DFT results

OsC4O4 (Ibam) was studied in HSE06, where its calculated energy band gap equals 3.2 eV.

MgInGaO4 (R3m) was studied in r2SCAN (remark: signs depend on the cell's orientation), where its r33 equals -2.33 pm/V, its r51 equals 0.64 pm/V, its r22 equals 0.25 pm/V and its r13 equals -0.18 pm/V.

Within PBEsol, M-type lutetium tantalate is found to have a largest normal-mode wavenumber at the simulation cell's Brillouin-zone center of 808.2 cm-1.

ZnAu2F8(010) surface (P21/c) (F-terminated, with AuF2 (out of AuF3), F (out of AuF3) and Zn beneath) was studied in r2SCAN, where its perpendicular relaxation of the outermost fluorine atoms away from the slab's central plane equals -0.14 Å.

Within r²SCAN+rVV10, the (100) surface plane of tin(II) telluride (SnTe) (Pnma) (Sn-terminated, with Te beneath, from the bulk band edges) is found to have a surface IP of 4.3 eV.

Within r2SCAN, Ni2AlO4(111) surface (Fd-3m) (terminated by half a plane of Ni, with Al beneath) is found to have a specific surface energy of 1.9 J m-2.

K4NiBr6 (R-3c) was studied in r²SCAN+U+rVV10, where its distance to the convex hull equals 10 meV/atom and its D_calc equals 3.40 g/cm³.

CaH2S2 (P-3m1) was studied in HSE06+BSE, where its Eb (lowest direct exciton) equals 1.014 eV, its lowest dipole-allowed exciton energy equals 4.089 eV and its refractive index at λ = 589 nm from the Bethe–Salpeter equation equals 2.055.

Within r²SCAN with HSE06 band edges, Pb vacancy in Pb2B2O5 (P1) (site 1a at 0.57 0.95 0.86, in the growth that favours it most) (remark: further charges may be stable) is found to have a formation energy with the Fermi level at midgap of 1.17 eV.

amorphous Sb25Se75 was studied in r²SCAN+rVV10 (remark: this method failed its lab check; its conductivities tend to be low), where its Allen–Feldman thermal conductivity κAF at room temperature equals 0.151 W/(m K) and its coefficient of thermal diffusivity at room temperature equals 0.114 mm²/s.

TlFeScCl6 (C2) was studied in r²SCAN+U+rVV10, where its distance to the convex hull equals 25 meV/atom, its D_calc equals 3.44 g/cm³ and its E_form (SOC) equals -1.715 eV/atom.

Within r2SCAN, Ce2Hf2O5Se2 (I4/mmm) is found to have a Ce magnetic moment of 0.96 μ_B.

Within r2SCAN, YPtGa6 (P4/mmm) is found to have a reflectance at 450 nm of 59 %, a reflectance at 550 nm of 61 %, a reflectance at 633 nm of 60 % and a reflectance at 650 nm of 60 %.

Y4AuTe3 (R-3m) (temperature: 300) was studied in r²SCAN+rVV10, where its relative weight of four-phonon processes in the scattering of heat-conducting phonons at room temperature (r2SCAN Boltzmann transport) equals 11.3 %, its Λ50 at room temperature (phonon BTE, r2SCAN) equals 25.4 nm and its ΔκL/κL from natural to isotopically pure composition (r2SCAN+vdW, 300 K) equals 0.52 %.

LaY7N8 (Fm-3m) was studied in r2SCAN, where its G-modulus equals 117 GPa and its Young's modulus of elasticity equals 284 GPa.

Within r2SCAN, strontium chromate (SrCrO4) (I41/a) is found to have a bulk modulus B of 77 GPa.